Computed values

## Ra7Ba25O32 (R-3m)
r²SCAN results
unit cell volume (hexagonal axes): 4184 Å³
number of formula units Z: 3

## monoclinic ZrSn2S4Se2 (C2/m)
HSE06+D3 results
unit cell volume (Z = 2): 440.0 Å³

## monoclinic SnPbGe7Si (Cm)
optPBE-vdW results
unit cell volume (20 atoms): 532.8 Å³

## monoclinic Ca4Bi3SbO14 (C2/m)
HSE results
unit cell volume (Z = 2): 605.4 Å³

## Zr2PbO3 (P-6m2)
LDA results
unit cell volume: 83.40 Å³
number of atoms in the cell: 6

## trigonal DyMn2O6 (P-31m)
r²SCAN results
unit cell volume (Z = 1): 100.3 Å³

## monoclinic NaBO2 (P21/c)
GGA-PBEsol results
unit cell volume (16 atoms): 179.2 Å³

## Zr2PtPd3Si4 (P-4m2)
vdW-DF2 results
unit cell volume (10 atoms): 176.7 Å³